DFT results

[r2SCAN+SOC] orthorhombic CoScAs (Pnma, No. 62): spin magnetisation = 0.25 T
[r2SCAN+SOC] orthorhombic Ga2FeSc (Cmcm, No. 63): spin magnetisation = 0.40 T
[r2SCAN+SOC] tetragonal RhCr5 (P4/mmm, No. 123): spin magnetisation = 0.47 T
[r2SCAN+SOC] orthorhombic PdCo5Ti6 (Immm, No. 71): spin magnetisation = 0.37 T
[r2SCAN+SOC] tetragonal ZnNi9Zr2 (P4/mmm, No. 123): spin magnetisation = 0.10 T
[r2SCAN+SOC] monoclinic SrVO5P (C2/c, No. 15): spin magnetisation = 0.24 T
[r2SCAN+SOC] tetragonal GaFe6Si (P4/mmm, No. 123): spin magnetisation = 1.81 T
[r2SCAN+SOC] tetragonal Ni12MnSi3 (P4/mmm, No. 123): spin magnetisation = 0.48 T